First-principles data

Crystal & Symmetry & System & Functional & Remark & Defect's acceptor level, above the valence-band top [eV] & Defect's deepest level, from the nearer band edge [eV] \\
\hline
cubic N2Si & Pa-3, No. 205 & Al replacing Si (Al_Si) & r2SCAN, against HSE06's band edges & - & 0.37 & 0.37 \\
rhombohedral Sc3IrO6 (scandium iridium oxide) & R-3, No. 148 & interstitial Be (Be_i) & r2SCAN, against HSE06's band edges & - & 1.43 & 1.68 \\
4H-carborundum & P63mc, No. 186 & Al replacing Si (Al_Si) & r2SCAN, against HSE06's band edges & - & 0.24 & 0.24 \\
monoclinic Ag2GeHgS2Te2 & C2, No. 5 & Cr replacing Ge (Cr_Ge) & r2SCAN+rVV10, against HSE06's band edges & - & 0.72 & 0.14 \\
antiperovskite Ca3OSn & Pm-3m, No. 221 & As replacing O (As_O) & a hydrogen-like model (on r2SCAN's band mass) & a hydrogen-like estimate & 0.00 & 0.00 \\